Simulation summary

- ScMgFe₄ (F-43m, no. 216): r2SCAN interband ε2 (0.5 eV) 65, interband ε2 (0.75 eV) 77, interband ε2 (1 eV) 54, interband ε2 (1.25 eV) 32, interband ε2 (1.5 eV) 23, interband ε2 (2 eV) 14
- Tl₂Ra₃O₅Cl₂ (I4/mmm, no. 139): r2SCAN nearest neighbours (Tl–O) 2.17 Å, nearest neighbours (Ra–O) 2.82 Å, nearest neighbours (Tl–Cl) 3.19 Å
- Zn4TeSe3 (P-43m), interstitial Te: HSE06 transition level above valence band (+2/+1) 0.40 eV, transition level below conduction band (+2/+1) 1.73 eV, transition level above valence band (+1/0) 0.46 eV, transition level below conduction band (+1/0) 1.66 eV
- BaGeIrO₆ (P312, no. 149): HSE06 computed band gap 1.65 eV
- SrGe2P2 (R-3m): r2SCAN density of states within about 0.4 eV of the Fermi level 0.083 states/eV per atom
- RhAsS (Pca2₁, no. 29): r2SCAN (remark: signs depend on the cell's orientation) ions' part of the Pockels coefficient (r33) 0.30 pm/V, ions' part of the Pockels coefficient (r42) 0.03 pm/V, ions' part of the Pockels coefficient (r23) 0.01 pm/V, ions' part of the Pockels coefficient (r13) 0.02 pm/V, ions' part of the Pockels coefficient (r51) 0.04 pm/V
- TiO₂(110) (P4₂/mnm)/InAs(110) heterostructure: r2SCAN+rVV10 with HSE06 band edges valence offset (film less substrate) -1.87 eV, conduction offset (film less substrate) 1.22 eV
- Ti₇C₆(-125) surface (P-1, no. 2): r2SCAN work function 3.99 eV
- AlTa₂O₆(001) surface (P4₂/mnm, no. 136), TaO₂-terminated, with AlO₂ beneath: r2SCAN tensile surface stress averaged over directions -0.1 N/m
- K₃Hg(NO₂)₄(NO₃) (Pnma, no. 62): r2SCAN mean Bader basin volume (K) 19.8 Å³, mean Bader basin volume (Hg) 20.2 Å³, mean Bader basin volume (N) 9.9 Å³, mean Bader basin volume (O) 15.3 Å³
- RbNpIrO₆ (Imma, no. 74): r2SCAN largest spin moment within a sphere 1.02 μB, mean spin splitting in the top 1 eV of filled states 0.033 eV, mean spin splitting in the bottom 1 eV of empty states 0.026 eV
- C₅H₄CdN₂O₅ (P2₁/c, no. 14): r2SCAN+rVV10 electrons per atom (filled shells, N 2p) 3.7, band centre from the valence band top (filled shells, N 2p) -5.15 eV, electrons per atom (filled shells, H 1s) 0.5, band centre from the valence band top (filled shells, H 1s) -7.47 eV
- Y₄Rh₃Pd (P4/mmm, no. 123), Ir_Rh defect (site 3 of 3), 1 of 12 replaced: PBEsol substitution energy -0.03 eV
- SmMnSbO (P4/nmm, no. 129): HSE06 (remark: 4f levels left out) computed least direct gap 1.45 eV, computed band gap with spin-orbit coupling 0.92 eV
- ScSbSe3 (P21/m), (001) surface, ending in Se over Se and Sb: r2SCAN+rVV10 surface energy 0.14 J/m²
- NaSrPaO4 (Imma): r2SCAN energy of formation -3.18 eV per atom
- SrAl2O4 (C2): r2SCAN elastic constant (C44) 50.9 GPa, elastic constant (C55) 60.3 GPa, elastic constant (C66) 43.3 GPa, elastic constant (C15) 20.8 GPa, elastic constant (C25) 1.8 GPa, elastic constant (C35) 9.7 GPa
- Ag2HgGeSeS3 (Pmn21), (120) surface: r2SCAN (remark: perhaps lowered by a distortion) surface energy 0.18 J/m²
- TlPuO₃(SeO₃) (P1, no. 1): r2SCAN effective density of valence states at 300 K 1.3e+20 per cm³, distance to the next valence band of its spin 0.30 eV, distance to the valence top of the other spin 0.06 eV
- Hf₄CuZn (P4/mmm, no. 123): r2SCAN volume 19.0 Å³ per atom
- B19 TiPt (Pmma, no. 51): r2SCAN energy of formation -1.00 eV per atom
- SrPtTeO₆ (P312, no. 149), (0001) biaxial strain, ε = -4.5%: r2SCANh+SOC computed smallest direct gap 4.095 eV
- Pb4CaTe5 (I4/mmm): HSE06 energy of formation -0.74 eV per atom
- Mn₇W(PO₄)₁₂ (P1, no. 1): r2SCAN bulk modulus 80 GPa
- Cs₂Rb₂ZnAs₂ (R-3m, no. 166): r2SCAN+rVV10 mean phonon frequency (Cs) 52 cm-1, mean phonon frequency (Rb) 61 cm-1, mean phonon frequency (Zn) 143 cm-1, mean phonon frequency (As) 112 cm-1
- Bi₂ZnTiO₆ (I4mm, no. 107): r2SCAN+U net moment 0.00 μB per atom
- SrSb₃Te₆ (P2₁/m, no. 11): r2SCAN+rVV10 states at Fermi level with spin-orbit coupling 0.37 per eV per atom
- SrLaVO₄ (Cmmm, no. 65): OFR2 net moment 0.29 μB per atom
- Tl₃Sr₂CeSe₆ (C2/m, no. 12): r2SCAN+rVV10 plasma frequency 1.62 eV, rms Fermi velocity 2.22 ×10⁵ m/s, resistivity times mean free path 44.9 ×10⁻¹⁶ Ω m², lowest plasma frequency 1.23 eV, highest plasma frequency 2.07 eV, resistivity times mean free path along best axis 29.5 ×10⁻¹⁶ Ω m²
- In₀.₀₆₂₅Ga₀.₉₃₇₅As₀.₂₅Sb₀.₇₅–AlAs heterointerface, (001) orientation, at the in-plane lattice constant of In₀.₃₇₅Al₀.₆₂₅As: HSE06+SOC electron barrier from the first layer into the second -0.0504 eV, hole barrier from the first layer into the second 1.24 eV, computed first layer's gap 0.545 eV, computed second layer's gap 1.74 eV
- AgAl₃As₂Te₂ (P-4m2, no. 115): r2SCAN+rVV10 energy of formation -0.47 eV per atom
- WMoS₄ (Amm2, no. 38): r2SCAN (remark: signs depend on the cell's orientation) second-harmonic coefficient (d31) 14.5 pm/V, second-harmonic coefficient (d33) -9.37 pm/V, second-harmonic coefficient (d32) -1.84 pm/V